compound  space group  theory  remark  result
Sn4As3Se  I4/mmm  r2SCAN meta-GGA  -  magnetic moment 0.00 μB per formula unit
europium tantalum silicide (Eu7TaSi4)  Pmn21  PBE+U  another spin order may be lower  net magnetic moment 52.00 μB/formula unit
Ba2SbCl  R-3m  r²SCAN+rVV10  -  total spin moment 0.00 μB per formula unit
barium magnesium phosphide (BaMg2P2)  P-3m1  HSE06 hybrid DFT  -  net magnetic moment 0.00 μB per formula unit
EuRu4Sb12  Im-3  DFT (PBE)  -  total magnetization per formula unit 6.43 μB
B2 CoFe  Pm-3m  AM05  -  net magnetic moment 4.49 μB/formula unit
MgGe2As2  I41/amd  r2SCAN meta-GGA  -  total spin moment 0.00 μB per formula unit
rubidium manganese chloride (Rb2MnCl4)  I4/mmm  r²SCAN+U+rVV10  -  total spin moment 0.00 μB/formula unit
chromium tin oxide (CrSnO4)  I41md  r²SCAN+U  -  net magnetic moment 2.00 μB per formula unit
TlSbO4  Cmmm  r²SCAN+rVV10  -  total magnetic moment per formula unit 0.00 μB
EuK2SiSe5  P21/c  BEEF-vdW  -  total spin moment 7.00 μB/formula unit
BiZn15V16O48  P1  r²SCAN+U  the magnetic order is undecided  total magnetic moment 17.00 μB/formula unit
CdMoO6P  P21/c  r²SCAN+U  -  total spin moment 0.00 μB/formula unit
PbGeO3  P2/c  r2SCAN meta-GGA  -  magnetic moment 0.00 μB/formula unit
Zr10In3Bi3 intermetallic  P-62m  r2SCAN meta-GGA  -  total magnetic moment 0.00 μB/formula unit
AgUVO6  P21/c  r2SCAN meta-GGA  -  total magnetic moment 0.00 μB/formula unit